Simulation summary

MgBeSe$_{2}$ [No. 8]; r²SCAN; volume of the unit cell (Z = 4): 342.2 Å³; volume per atom: 21.39 Å³
Ba$_{2}$IrAl [No. 160]; SOGGA; volume of the unit cell (hexagonal axes): 418.2 Å³; number of atoms in the cell: 12
Zr$_{6}$GaP$_{2}$ [No. 189]; LDA+SOC; volume of the unit cell: 165.0 Å³; number of formula units Z: 1
GeBrF$_{3}$ [No. 36]; rev-vdW-DF2; volume of the unit cell: 435.2 Å³; number of atoms in the cell: 20
Mo$_{6}$RuAl [No. 200]; OFR2; volume of the unit cell (8 atoms): 120.5 Å³; volume per atom: 15.06 Å³
B$_{2}$PN [No. 115]; GGA-PBEsol; volume of the unit cell (Z = 1): 34.44 Å³
rutile germanium dioxide; r²SCAN; volume of the unit cell: 55.86 Å³; number of formula units Z: 2; volume per atom: 9.310 Å³
seifertite (silica) [No. 60]; r²SCAN; volume of the unit cell: 91.92 Å³; number of atoms in the cell: 12
rock salt barium sulfide [No. 225]; GGA-PBEsol; volume of the unit cell: 253.8 Å³; number of formula units Z: 4
Pb$_{4}$SnSe$_{3}$TeS [No. 6]; PET-OMAD-S (machine-learned potential); volume of the unit cell: 572.8 Å³; number of formula units Z: 2; volume per atom: 28.64 Å³
ZrTiFe$_{4}$Zn$_{40}$ [No. 216]; HSE06; volume of the unit cell: 2651 Å³; number of formula units Z: 4
Fe$_{4}$C$_{2}$AsCl [No. 187]; GGA-PBEsol; volume of the unit cell (Z = 1): 85.74 Å³; volume per atom: 10.72 Å³